DFT results

Calculations on Yb2Si5N8 (space group Cc) with r2SCAN yield a cell volume (60 atoms) of 720.0 Å³.
With r2SCAN, we obtain for LiF (space group P4_2/mnm) a unit cell volume of 82.24 Å³ and a number of formula units Z of 4.
Calculations on K2Li2ZrSe4 (space group C2/m) with r2SCAN yield a unit cell volume of 440.5 Å³ and a number of formula units Z of 2.
With PBE+U, we obtain for Cr2SrO4 (space group Pmn2_1) a cell volume V of 367.9 Å³ and a number of atoms in the cell of 28.
With rVV10, we obtain for PtSnHfSe6 (space group R3) a cell volume V (hexagonal axes) of 688.3 Å³ and a number of atoms in the cell of 27.
Calculations on BiEu2O (space group I4/mcm) with r2SCAN+rVV10 yield a unit cell volume (Z = 4) of 418.1 Å³ and a volume per atom of 26.13 Å³.
With PET-OMAD-S (machine-learned potential), we obtain for Sn2Ge5Si5 (space group P1) a cell volume V of 278.9 Å³ and a number of atoms in the cell of 12.
With r2SCAN, we obtain for AuRu2La3 (space group P4/mmm) a unit-cell volume (6 atoms) of 142.9 Å³.
Calculations on AlInBP3 (space group Pmn2_1) with r2SCAN yield a unit cell volume of 224.0 Å³ and a number of formula units Z of 2.
Calculations on PdSe2 (space group Pa-3) with r2SCAN+SOC yield a conventional cell volume of 242.7 Å³ and a number of atoms in the cell of 12.
Calculations on Cu2LaSi2 (space group I4/mmm) with r2SCAN yield a unit cell volume of 170.2 Å³ and a number of atoms in the cell of 10.
With PBE, we obtain for AgF3 (space group R-3c) a conventional cell volume (hexagonal axes) of 404.9 Å³ and a number of atoms in the cell of 24.
With PBEsol, we obtain for KLiMg2Bi2 (space group P4mm) a conventional cell volume of 185.6 Å³ and a number of formula units Z of 1.
Calculations on Sc5Se4S2 (space group C2/m) with r2SCAN yield a unit-cell volume of 460.0 Å³ and a number of formula units Z of 2.
Calculations on Ga5ZnY (space group P4/mmm) with LDA yield a unit-cell volume of 124.8 Å³ and a number of formula units Z of 1.
Calculations on PtPdMn (space group Pmmm) with r2SCAN yield a conventional cell volume (Z = 8) of 355.7 Å³.
With rev-vdW-DF2, we obtain for Ti2Br3ClI2 (space group Pm) a volume of the unit cell (8 atoms) of 239.5 Å³.
Calculations on AgZr4Hf (space group P4/mmm) with r2SCAN yield a unit cell volume of 132.4 Å³, a number of formula units Z of 1 and a volume per atom of 22.06 Å³.
Calculations on YCoGa3 (space group Pm-3m) with r2SCAN yield a unit-cell volume of 249.4 Å³, a number of formula units Z of 3 and a volume per atom of 16.63 Å³.
With r2SCAN, we obtain for K4V2O5Se2 (space group C2/m) a cell volume V (26 atoms) of 572.5 Å³ and a volume per atom of 22.02 Å³.
Calculations on NiCaO2 (space group P4/mmm) with MACE-MPA-0 (machine-learned potential) yield a cell volume of 48.29 Å³ and a number of atoms in the cell of 4.
With r2SCAN+D3(BJ)-ATM, we obtain for SrPtCuGa2 (space group P4/nmm) a cell volume V of 191.3 Å³, a number of atoms in the cell of 10 and a volume per atom of 19.13 Å³.
Calculations on CaMnRuSi2 (space group I-4m2) with PET-OMat-S (machine-learned potential) yield a unit cell volume of 167.2 Å³ and a number of atoms in the cell of 10.
With r2SCAN, we obtain for In2NaKTe4 (space group I422) a volume of the conventional unit cell of 537.4 Å³ and a number of formula units Z of 2.